Calculated properties

crystal; symmetry; functional; result
Ge3N4 (trigermanium tetranitride); P31c; DFT-LDA; "cell volume V (28 atoms) 335.4 Å³; volume per atom 11.98 Å³"
Pb2Cd2S3Te; R3m; AM05; cell volume V (hexagonal axes, 24 atoms) 763.2 Å³
Mg5S3SeTe; R3m; r2SCAN+D3(BJ)-ATM; "cell volume V (hexagonal axes) 751.5 Å³; number of formula units Z 3; volume per atom 25.05 Å³"
B2 LuCd; -; r2SCAN meta-GGA; "cell volume V 48.62 Å³; number of formula units Z 1"